Formula; Symmetry; Functional; Result
monoclinic copper chromium oxide (Cu6CrO8); #12; r2SCAN+U; unit cell volume (Z = 2) 303.6 Å³
Ti2RhAl5; C2/m; HSE06 hybrid DFT; "unit cell volume 245.7 Å³; number of atoms in the cell 16"
orthorhombic lithium scandium indium bromide (Li2ScInBr6); #36; r2SCAN+rVV10; unit cell volume (40 atoms) 1075 Å³
rhombohedral Sr2SeTe; #166; DFT (PBEsol); "unit cell volume (hexagonal axes) 395.0 Å³; number of formula units Z 3"
orthorhombic Nb5Zn intermetallic; #65; r2SCAN meta-GGA; "unit cell volume 208.3 Å³; number of atoms in the cell 12; volume per atom 17.36 Å³"
orthorhombic cesium copper oxide (CsCuO); #63; r2SCAN+rVV10; "unit cell volume 297.2 Å³; number of formula units Z 4"
tetragonal lutetium ruthenium germanide (LuRu2Ge2); #139; r2SCAN+rVV10; "unit cell volume 170.8 Å³; number of atoms in the cell 10"
orthorhombic ZrSi3O8; #42; r2SCAN meta-GGA; unit cell volume (Z = 4) 982.5 Å³
orthorhombic K2CdI2Br2; #40; r2SCAN+rVV10; "unit cell volume 1042 Å³; number of formula units Z 4"
NbV4Rh; F-43m; r2SCAN+rVV10; "unit cell volume (24 atoms) 338.5 Å³; volume per atom 14.11 Å³"
Cu2MoO4; I-4; r2SCAN+U; "unit cell volume (14 atoms) 193.1 Å³; volume per atom 13.79 Å³"
tetragonal lithium strontium manganese antimonide (LiSr2Mn2Sb4); #99; r2SCAN meta-GGA; "unit cell volume (9 atoms) 237.8 Å³; volume per atom 26.42 Å³"